First-principles data

Within r²SCAN, Cu9Mn3Dy2P7 (P-6, No. 174) is found to have a ρλ along the worst axis of 406 ×10⁻¹⁶ Ω m².
Within r²SCAN, V5Zr3Si (C2/m, No. 12) is found to have a ΔH_f of -0.19 eV atom⁻¹.
SmZnGa (P63/mmc) was studied in r²SCAN, where its ε′(633 nm) equals -1.8 and its ε_2 at 633 nm equals 12.
W0.5Mo0.5Se2/PtS2 bilayer was studied in r2SCAN+rVV10 with HSE06 band edges (remark: this method failed a lab check: barrier for holes), where its ΔE_v (PtS2 relative to W0.5Mo0.5Se2) equals -1.381 eV.
Within PBEsol, SrSeO4 (I41/amd) (remark: without LO-TO splitting) is found to have a highest optical phonon frequency at Γ of 858 cm-1.
Within r2SCAN+rVV10, Fm-3m SrTe(100) on P-4m2 InGaSb2(100) [zincblende (110)] is found to have an ideal work of separation of 0.30 J m-2, a d_min (film–substrate) of 3.18 Å and an interfacial dipole energy of -0.69 eV.
ZnNiY4 (F-43m, No. 216) was studied in r²SCAN, where its imaginary part of the interband dielectric function at 3 eV equals 10 and its imaginary part of the interband dielectric function at 5 eV equals 5.9.
Ni3CoGe2 (P4mm, No. 99) was studied in PET-OMat-S (machine-learned potential), where its ΔH_f equals -0.21 eV atom⁻¹.